Q: What does rVV10 give for C8H16N2O8S2 (P-1) (remark: doubtful: the cell isn't fully relaxed; without LO-TO splitting)?
A: The highest Γ-point phonon frequency is 3267 1/cm.

Q: What does r2SCAN give for Ge substituting for Si at the ZrSi(001)/Si(111) interface (1.95×10¹⁴ atoms/cm²) (remark: an idealized interface; this method failed its lab check)?
A: The n-type SBH is 0.16 eV and the p-type Schottky barrier height is 0.62 eV.

Q: What does r2SCAN give for orthorhombic perovskite InLaO3?
A: The net magnetization is 0.00 μ_B/atom.

Task: estimate the r2SCAN+rVV10 shifted to the HSE06 gap result for UCuRbSe3 (Cmcm, #63).
Answer: refractive index na at 589 nm 2.72, n (E ∥ b, λ = 589 nm) 2.31 and refractive index at 589 nm for light polarized along c 2.92

Q: What does r2SCAN give for Sr2Pd5Ga4 (Fmmm)?
A: The bulk modulus K is 88 GPa.

Q: What does HSE06+D3(BJ) give for Si2C3 (Imma)?
A: The N(E) within ~0.2 eV of EF is 0.164 states/eV per atom.

Q: What does r2SCAN give for Ni6MnTa (P4/mmm, #123)?
A: The computed band gap including spin-orbit coupling is 0.00 eV.

Task: estimate the PBEsol result for Pt3Pd2Te (C2/m, #12).
Answer: Hill shear modulus 31.16 GPa, VRH-averaged elastic modulus E 88.97 GPa, maximum zone-centre vibrational frequency of the computational cell 200.2 1/cm, isotropic Poisson ratio (VRH) 0.428, aggregate compressional wave velocity VP 3.927 km/s and transverse wave speed cT in a polycrystalline solid 1.396 km/s

Task: estimate the r2SCAN result for a statistically disordered mixed crystal of Cr0.25Ta0.75B2 (P6/mmm, #191).
Answer: mixing energy -9.8 meV/atom, regular-solution interaction parameter -0.157 eV per shared site, density 10.57 g/cm³ and excess volume relative to Vegard's law 1.6 %

Task: estimate the perturbation theory (r2SCAN) result for SnGa4Sb2Se (I-42m, #121).
Answer: ε∞ (AMSET input) 15.5

Task: estimate the r2SCAN+rVV10 result for NbAlCl8 (Immm, #71).
Answer: computed band gap 2.62 eV

Q: What does r2SCAN+rVV10 and r2SCAN give for Ag2Ba3S4 (C2/m, #12)?
A: The Froehlich coupling parameter of the electron polaron is 1.40, the binding energy of the electron polaron is 42 meV, the polaron effective mass m*p (electron) is 0.45 m0, the Frohlich coupling strength for holes is 2.67, the Eb (hole polaron) is 81 meV and the effective LO phonon energy ħω_LO is 29 meV.